{"compound": "Al1 Ba2 In1 O5", "space_group": "P63/mmc", "system": "conduction electrons", "method": "HSE06+SOC", "maximum PF/τ at 300 K [×10¹⁰ W/(m K² s)]": 2.9, "maximum PF/τ at 600 K [×10¹⁰ W/(m K² s)]": 7.5, "maximum PF/τ at 900 K [×10¹⁰ W/(m K² s)]": 12}
{"compound": "Br6 Li2 Te1", "space_group": "R-3", "method": "r2SCAN+D3(BJ)", "atomic volume [Å^3/atom]": 27.4}
{"compound": "Ca2 Cu1 F2 O2", "space_group": "I4/mmm", "method": "r2SCAN", "hole effective mass mh* in the (001) plane [m_e]": 0.31}
{"compound": "ordered AgGa0.5Al0.5S2", "space_group": "I-4", "system": "point defect H_i", "method": "r2SCAN with HSE06 band edges", "transition level ε(+1/-1) measured from the VBM [eV]": 1.89, "transition level ε(+1/-1) measured down from the CBM [eV]": 0.82}
{"compound": "Cu2 Mo1 Se4", "space_group": "P-42m", "method": "r2SCAN+rVV10", "Cu RMS displacement per axis at 298 K [Å]": 0.125, "Mo RMS displacement per axis at 298 K [Å]": 0.095, "Se RMS displacement per axis at 298 K [Å]": 0.119}
{"compound": "Ni(VO)2(PO4)2·4H2O", "space_group": "I4/m", "method": "r2SCAN+U and HSE06", "highest LO frequency of the IR-active modes [cm-1]": 3604}
{"compound": "Ba1 N10 Si7", "space_group": "Pc", "system": "point defect Pr_Ba", "method": "HSE06", "remark": "4f levels left out", "transition level ε(-2/-3) measured from the VBM [eV]": 4.69, "transition level ε(-2/-3) measured down from the CBM [eV]": 0.58}
{"compound": "Ba2 Bi2 Sr1", "space_group": "Cmc21", "method": "r2SCAN+rVV10", "density of states effective mass for electrons [m_e]": 0.41, "effective density of states in the conduction band at 300 K [cm^-3]": 6.5e+18, "energy distance from the lowest conduction band to the next [eV]": 0.61, "mh* [m_e]": 0.74, "hole DOS mass mdh [m_e]": 0.84, "effective valence band density of states (300 K) [cm^-3]": 1.9e+19}
{"compound": "F8 Np1 Pu2", "space_group": "C2/m", "method": "r2SCAN", "ΔHf [eV/atom]": -4.04}
{"compound": "Ba1 Mg1 P2 Sr1", "space_group": "Cmc21", "method": "r2SCAN+rVV10", "density of states effective mass for electrons [m_e]": 0.64, "effective density of states in the conduction band at 300 K [cm^-3]": 1.3e+19, "energy distance from the lowest conduction band to the next [eV]": 0.62, "mh* [m_e]": 0.84, "hole DOS mass mdh [m_e]": 1.0, "effective valence band density of states (300 K) [cm^-3]": 2.5e+19}
{"compound": "Rh3In2S2 shandite", "method": "r2SCAN", "abs. cross section per particle volume (small sphere in water, 400–700 nm) [μm²/μm³]": 16, "abs. cross section per particle volume (small sphere in water, 700–1350 nm) [μm²/μm³]": 4.1}
{"compound": "ordered Mg0.25Zn0.75S0.5Se0.5", "space_group": "R-3m", "method": "HISS", "atomic volume [Å^3/atom]": 17.8}
{"compound": "Cr2 Ga1 O8 Rb1", "space_group": "C2/m", "system": "point defect O_i, equilibrated with the crystal's decomposition phases", "method": "r2SCAN with HSE06 band edges", "remark": "further charges may be stable", "formation energy with the Fermi level at midgap [eV]": 2.46}
{"compound": "Cl6 K1 Mn2", "space_group": "C2/m", "method": "HSE06", "theoretical minimum vertical gap between the valence and conduction bands [eV]": 0.70}
{"compound": "a-Se53Sb29Te10Ge8", "method": "r2SCAN+rVV10", "remark": "a learned potential made the glass; this method failed its lab check; its conductivities tend to be low", "vibrational thermal conductivity at 600 K in the Allen–Feldman model [W m⁻¹ K⁻¹]": 0.157}
{"compound": "Co1 O6 Pd1 Y2", "space_group": "P21/c", "method": "r2SCAN+U", "bulk modulus B [GPa]": 184}